First-principles data

With r²SCAN, we obtain for La2GdMg3Rh2Pt (space group Amm2, No. 38) a total spin moment of 7.43 μB/formula unit. With r²SCAN, we obtain for delta-TaN (space group Fm-3m) a total spin moment per formula unit of 0.00 μB. With r²SCAN, we obtain for Ac3Cu2AlO9 (space group P-3m1, No. 164) a M_tot of 0.00 μB per formula unit. With PBEsol, we obtain for MnCo2CuN (space group P4/mmm, No. 123) a total magnetic moment of 4.19 μB/formula unit. Calculations on Cs2GeO3 (space group C2/m, No. 12) with r²SCAN yield a total spin moment per formula unit of 0.00 μB. Calculations on LiV2O4 (space group Fd-3m, No. 227) with RPBE yield a magnetic moment per formula unit of 2.89 μB. Calculations on Gd2O3 (space group Pnma, No. 62) with PBE yield a net magnetic moment of 0.00 μB per formula unit. Calculations on Sn2GeS3 (space group Pnma, No. 62) with HSEsol yield a total spin moment per formula unit of 0.00 μB.